Computed values

formula	space group	system	functional	remark	result	experiment
PtSnSe4	C2/m, no. 12	two-dimensional (2D) nanosheet, 2 layers	r2SCAN+rVV10	-	energy of cleavage 0.30 J/m²	-
Ti4MoN4	I4/m	(001) surface	RPBE	-	energy of nitrogen adsorption with the revised Perdew–Burke–Ernzerhof (RPBE) functional -1.95 eV	-
Co2BaO3	I41/amd, no. 141	-	DFT-r2SCAN	-	largest altermagnetic band splitting 0.26 eV; average altermagnetic spin splitting 0.040 eV	-
Al2CaSiO6	Cc, no. 9	N_O center, site 4a at 0.4 0.09 0.63	DD-RSH-CAM	-	ε(2+/+) − E_v 2.38 eV; E_c − ε(2+/+) 6.33 eV; ε(+/0) − E_v 3.50 eV; E_c − ε(+/0) 5.22 eV; ε(0/-) − E_v 3.61 eV; E_c − ε(0/-) 5.10 eV	-
C9H6IN	P21/c, no. 14	-	r2SCAN+rVV10	-	splitting of the top two valence bands 0.02 eV	-
RbNaCu2F6	P4/mmm	-	DFT-r2SCAN	-	net spin moment 0.20 μB/atom	-
IrGaAl4	I41/amd	-	DFT-r2SCAN	-	per-atom electron population of the occupied Ir(5d) states 8.3; mean energy of the filled iridium 5d states measured from the Fermi level -3.30 eV; per-atom electron population of the occupied Ga(4s) states 1.0; mean energy of the filled gallium 4s states measured from the Fermi level -6.89 eV; per-atom electron population of the occupied Ga(4p) states 2.6; mean energy of the filled gallium 4p states measured from the Fermi level -3.38 eV	-
YLaCa2Se4	P2/m, no. 10	-	r2SCAN+rVV10	-	C_abs/V of a small sphere in water (400–700 nm) 11 μm²/μm³; C_abs/V of a small sphere in water (700–1350 nm) 30 μm²/μm³	-
HgCd3Te4(11-20)	P3m1, no. 156	11.5 Å film	DFT-PBEsol	-	calculated energy band gap 1.17 eV	Cd0.75Hg0.25Te (alloy, F-43m): optical gap 1.15 eV (film, electrodeposited as x = 0.72, annealed at 300 C with Hg loss, optical absorption)
Ba6TeSe3S2	C2/m, no. 12	at 300 K	r2SCAN+rVV10	-	κ_L along a in a single 100 nm grain 1.8 W/(m K); lattice thermal conductivity κ_L of an individual 100 nm crystallite along the b axis 2.3 W/(m K); phonon thermal conductivity in the c direction inside one 100 nm grain 2.1 W/(m K)	-
In3Ru	P42/mnm, no. 136	-1.2% biaxial strain in the (110) plane	DFT-PBEsol	doubtful: the gap is so narrow that the bands may be crossed or inverted	calculated direct gap E_g,dir 0.467 eV	-
LaHBrF	R-3m, no. 166	-	r2SCAN+rVV10 shifted to the HSE06 gap	-	E_onset (direct absorption, α = 1/μm) 5.66 eV; calculated excess of the optical onset over the energy gap 0.46 eV; E_onset (direct absorption, α = 10/μm) 5.74 eV; direct absorption coefficient at 589 nm 0.00 per μm; maximum theoretical PV efficiency for a 0.5-micrometer-thick absorber (direct absorption only) 0.0 %	-
Al3GaP4S12Se4	P1	-	DFT-PBEsol	-	electron effective mass m* 0.70 mₑ	-
SrS2O	Aea2, no. 41	-	DFT-r2SCAN	-	electron effective mass m* 0.93 mₑ	-
orthorhombic MgSiN2	Pna21	-0.8% biaxial strain in the (001) plane	DFT-r2SCAN	-	energy difference ΔE with respect to the unstrained lattice 1.823 meV/atom; average in-plane stress (σ_xx + σ_yy)/2 (tensile > 0) -3.491 GPa	-
Sn3Li14Rb2O14	Immm, no. 71	-	DFT-r2SCAN	-	volume per atom 10.5 A^3/atom	-